First-principles data

compound, space group, theory, result
SrPt2ZnCd, #119, DFT-r2SCAN, unit-cell volume 212.4 Å³; number of formula units Z 2
CrFe2, #139, DFT-r2SCAN, unit-cell volume 70.56 Å³; number of formula units Z 2; volume per atom 11.76 Å³